Computed values

Within r²SCAN, La2PdAu3Ge4 (space group P4mm, tetragonal) is found to have a ρλ along the worst axis of 29.6 ×10⁻¹⁶ Ω m².
Within r²SCAN, ScMnPt2 (space group I4/mmm) is found to have a ρλ along the worst axis of 30.1 ×10⁻¹⁶ Ω m² and a degree of spin polarization of the current of -1 %.
Ti4GaSnN2 (space group P-6m2, hexagonal) was studied in r²SCAN, where its ρλ along the worst axis equals 21.4 ×10⁻¹⁶ Ω m².
Within r²SCAN, La3Ru2Zn9 (space group Immm, orthorhombic) is found to have a ρλ along the worst axis of 21.8 ×10⁻¹⁶ Ω m².
Within r²SCAN, Ca3Pt5Zn6 (space group Pmmn, orthorhombic) is found to have a ρλ along the worst axis of 39.2 ×10⁻¹⁶ Ω m².
Within r²SCAN, V10Si6B (space group P-31m) is found to have a ρλ along the worst axis of 19.4 ×10⁻¹⁶ Ω m².
La2Rh3 (space group Cmce, orthorhombic) was studied in r²SCAN, where its ρλ along the worst axis equals 35.5 ×10⁻¹⁶ Ω m².
Within r²SCAN, Ni12CuSb3 (space group P4/mmm) is found to have a ρλ along the worst axis of 51.3 ×10⁻¹⁶ Ω m² and a degree of spin polarization of the current of 30 %.
Within r²SCAN, MgPd5 (space group C2/m, monoclinic) is found to have a ρλ along the worst axis of 11.0 ×10⁻¹⁶ Ω m².
Y2Pt3ZnGe4 (space group P-4m2) was studied in r²SCAN, where its ρλ along the worst axis equals 20.4 ×10⁻¹⁶ Ω m².
Within r²SCAN, CuRhIrS4 (space group Imma, orthorhombic) is found to have a ρλ along the worst axis of 31.3 ×10⁻¹⁶ Ω m².
Within r²SCAN, Hf6Si2B (space group P-62m, hexagonal) is found to have a ρλ along the worst axis of 44.7 ×10⁻¹⁶ Ω m².
LaMgPtAl (space group Amm2, orthorhombic) was studied in r²SCAN, where its ρλ along the worst axis equals 22.2 ×10⁻¹⁶ Ω m².
Ba5In2Sn (space group I4/mcm, tetragonal) was studied in r²SCAN, where its ρλ along the worst axis equals 175 ×10⁻¹⁶ Ω m² and its degree of spin polarization of the current equals 43 %.
SrCaGa (space group Pnma) was studied in r²SCAN, where its ρλ along the worst axis equals 66.4 ×10⁻¹⁶ Ω m² and its degree of spin polarization of the current equals -78 %.
Within r²SCAN, ScMn3Ni8 (space group P3m1, trigonal) is found to have a ρλ along the worst axis of 16.7 ×10⁻¹⁶ Ω m² and a degree of spin polarization of the current of 66 %.